DFT results

| Formula | Space group | Case | Functional | Remark | Result | experimental value |
|---|---|---|---|---|---|---|
| amorphous TiAlOx (Ti:Al = 53:47) | - | - | r2SCAN+rVV10 | a learned potential made the glass | mean Born charge (Al) 3.16 e; mean Born charge (O) -2.27 e; mean Born charge (Ti) 4.72 e | - |
| NbWAl | I4mm | - | r2SCAN+SOC | - | density of states within about 0.2 eV of the Fermi level 0.415 states/eV per atom; mean Fermi velocity 3.960 10⁵ m/s | - |
| HZO | Pc, monoclinic | strontium–lanthanum complex (Sr_Hf–La_Zr), compositionally ordered alloy | DFT-r2SCAN | - | transition level above valence band (0/-1) 0.17 eV; transition level above valence band (-1/-3) 0.61 eV | - |
| Cr2GaN MAX phase | - | - | DFT-r2SCAN | - | plasma frequency 1.97 eV; rms Fermi velocity 1.91 ×10⁵ m/s; resistivity times mean free path 28.3 ×10⁻¹⁶ Ω m²; lowest plasma frequency 1.96 eV; highest plasma frequency 1.98 eV; resistivity times mean free path along best axis 27.7 ×10⁻¹⁶ Ω m² | - |
| palladium bismuth selenide Pd3Bi2Se2 | I213, cubic | - | DFT-r2SCAN | - | states at the Fermi level 0.25 per eV per atom | - |
| CuAlP2S6 | P21, monoclinic | - | r2SCAN+rVV10 | - | volume 20 Å³ per atom | - |
| beta-lutetium pyrosilicate | - | +1.12% [001]/[010] shear strain | DFT-r2SCAN | - | hole mass (harmonic mean over directions) 2.738 m_e; energy relative to the unstrained cell 0.388 meV/atom; shear stress 0.885 GPa | - |
| YGaI4 | C2/m | - | r2SCAN+rVV10 | - | lattice constant a 15.62 Å; lattice constant b 4.401 Å; lattice constant c 7.963 Å; density 4.622 g/cm³; mean distance to the nearest neighbour 3.043 Å; β of the conventional cell 119.0 ° | - |
| Sr2Pt3InSn4 | P-4m2 | - | DFT-r2SCAN | - | permittivity at 633 nm (ε1) -0.59; permittivity at 633 nm (ε2) 16 | - |
| C6H16Br4N2Pb | P21/c, monoclinic | - | r2SCAN+rVV10 shifted to the HSE06 gap | - | refractive index at 589 nm (nearly perpendicular to the bc plane) 1.85; refractive index at 589 nm (along b) 1.88; refractive index at 589 nm (at 3° from c) 1.91 | - |
| C10H20CuN2O6 | P21/c | - | r2SCAN+rVV10 | - | energy above hull 124 meV/atom; cohesive energy 4.43 eV/atom; density 1.58 g/cm³ | - |
| barium indium antimonide Ba5In2Sb | I4/mcm, tetragonal | - | DFT-r2SCAN | - | net spin moment (with spin-orbit coupling) 2.32 μB per formula unit | - |
| BaTe(100) [Fm-3m]/ZnAl2S4(100) [Fd-3m] junction | - | - | r2SCAN+rVV10 with HSE06 band edges | - | valence offset (film less substrate) 1.98 eV; conduction offset (film less substrate) 0.61 eV | - |
| GeSi8C | R3m, rhombohedral | under 4 GPa | DFT-PBEsol | - | lowest optical phonon at the zone centre (negative if imaginary) 64.61 cm⁻¹ | - |
| barium magnesium plutonium sulfide Ba2MgPuS5 | Cmc21, orthorhombic | - | r2SCAN+rVV10 | - | energy above hull 18 meV/atom; cohesive energy 4.90 eV/atom; density 4.93 g/cm³; formation energy with spin-orbit coupling -2.094 eV/atom | - |
| LiC2O2 | C2/m, monoclinic | biaxial ε∥ = +2%, (010) plane | DFT-r2SCAN | - | energy relative to the unstrained cell 2.813 meV/atom; mean in-plane stress, positive in tension 1.986 GPa | - |
| ScV2B6 | P6/mmm | - | BLYP+SOC | - | density of states within about 0.4 eV of the Fermi level 0.324 states/eV per atom | - |
| C6H8N2Se2 | P21/c, monoclinic | - | PBEsol+D3 | - | mean electron mass 0.91 electron masses | - |
| Zr-Ni-Bi compound Zr3NiBi | P21/m, monoclinic | - | DFT-r2SCAN | - | plasma frequency 2.25 eV; rms Fermi velocity 2.68 ×10⁵ m/s; resistivity times mean free path 27.6 ×10⁻¹⁶ Ω m²; lowest plasma frequency 1.64 eV; highest plasma frequency 2.92 eV; resistivity times mean free path along best axis 17.1 ×10⁻¹⁶ Ω m² | - |
| Cs2AgAuCl2Br4 | I4/mmm, tetragonal | selenium on the chlorine site (Se_Cl), 1/8 substitution | DFT-PBEsol | - | calculated gap between filled and empty levels 0.000 eV | - |
| magnesium nickel nitride MgNi3N | Pm-3m, cubic | - | DFT-r2SCAN | - | wavelength (dip in reflectance) 520 nm; reflectance (dip in reflectance) 36 % | - |
| Ag2SiSe3 | Cmc21, orthorhombic | - | r2SCAN+rVV10 and r2SCAN | - | largest longitudinal e 0.25 C/m²; largest longitudinal d 7.3 pC/N; largest shear d 16.8 pC/N; largest longitudinal g 75.5 mV m/N; largest thickness coupling k2 1.1 %; largest shear thickness coupling k2 3.2 % | - |
| silver copper platinum oxide Ag2CuPtO4 | P2/m, monoclinic | - | DFT-r2SCAN | - | energy of formation -0.5 eV per atom | - |
| Mn-Fe-In compound MnFe2In3 | Cmmm, orthorhombic | - | MACE-MPA-0 (machine-learned potential) | - | energy of formation 0.3 eV per atom | - |
| Sr2Zn2O2SeS | P3m1, trigonal | p-type transport | r2SCAN with spin–orbit coupling | - | Seebeck coefficient at 600 K (doping 1e+18 per cm³) 550 μV/K; Seebeck coefficient at 600 K (doping 1e+19 per cm³) 353 μV/K; Seebeck coefficient at 600 K (doping 1e+20 per cm³) 171 μV/K; Seebeck coefficient at 600 K (doping 1e+21 per cm³) 67 μV/K | - |
| Ca2MgSn | Fm-3m | - | DFT-r2SCAN | - | plasma frequency 3.00 eV; rms Fermi velocity 4.88 ×10⁵ m/s; resistivity times mean free path 30.7 ×10⁻¹⁶ Ω m² | - |
| amorphous Hf-Ge-Te-O (cation ratio Hf:Ge:Te = 90:5:5) | - | - | r2SCAN+rVV10 | a learned potential made the glass | density 9.04 g/cm³ | - |
| C22H8F8I4 | P-1 | - | r2SCAN+rVV10 | - | electron mass (at 7° from [11−1]) 0.48 m_e; electron mass (at 9° from [101]) 5.8 m_e; electron mass (at 14° from [1−10]) 7.1 m_e | - |
| silver vanadium chloride Ag2VCl5 | Imm2, orthorhombic | - | DFT-HSE06 | - | sizes of the largest moments within atomic spheres (V) 1.72 μB | - |
| Ba3CaSi2 | P21/m | - | optB86b-vdW | - | net moment 0.0 μB per atom | - |
| calcium lanthanum yttrium selenide CaLa3Y3Se8 | R-3m, rhombohedral | - | r2SCAN+rVV10 | - | bulk modulus 69 GPa | - |
| AgBiTe2 | Pnma | - | DFT-HSE06 | - | calculated band gap 1.0 eV | AgBiTe2 (rocksalt (B1), Fm-3m): band gap 0.3 eV |